With r2SCAN with HSE06 band edges, we obtain for a missing C atom in 24R-SiC (R3m, No. 160) (3a position with (x, y, z) = (0, 0, 0.24)) an emission width at 300 K (hole capture at charge +1) of 0.48 eV.
With r2SCAN+rVV10, we obtain for La₂CoGaBi (P4/mmm, No. 123) a states at Fermi level with spin-orbit coupling of 0.44 per eV per atom.
With r²SCAN, we obtain for NbCo4Ti5 (P4/mmm) a lattice constant a of 2.982 Å, a lattice constant c of 15.95 Å, a density of 6.649 g/cm³, a mean distance to the nearest neighbour of 2.615 Å, a shortest distance from Nb to its first shell of neighbours of 2.897 Å and a longest distance from Nb to its first shell of neighbours of 2.982 Å.
With r²SCAN, we obtain for MnHC2O3 (P21/c) an isochoric specific heat at 298 K of 0.797 J/(g K).